Computed values

OsNbB [No. 189] | DFT-r2SCAN | volume of the unit cell (18 atoms): 221.2 Å³
Sn<sub>2</sub>TiS<sub>3</sub>Se<sub>3</sub> [No. 146] | r2SCAN+D3(BJ) | unit cell volume (hexagonal axes): 639.8 Å³ | number of atoms in the cell: 27 | volume per atom: 23.70 Å³
SnNi<sub>2</sub>Sc<sub>2</sub>Te [No. 160] | DFT-PBE | unit cell volume (hexagonal axes, 18 atoms): 347.6 Å³ | volume per atom: 19.31 Å³
NiHf<sub>3</sub>N [No. 63] | PET-OMAD-S (machine-learned potential) | conventional cell volume (20 atoms): 304.5 Å³
zincblende aluminum arsenide | DFT-PBE | cell volume (8 atoms): 189.5 Å³
Sn<sub>3</sub>CuCa [No. 107] | r2SCAN+rVV10 | unit cell volume: 246.8 Å³ | number of atoms in the cell: 10
zirconium triselenide [No. 11] | DFT-r2SCAN | unit-cell volume: 200.2 Å³ | number of formula units Z: 2
NiCuSeS [No. 156] | SevenNet-l3i5 (machine-learned potential) | volume of the conventional unit cell: 210.0 Å³ | number of atoms in the cell: 12 | volume per atom: 17.50 Å³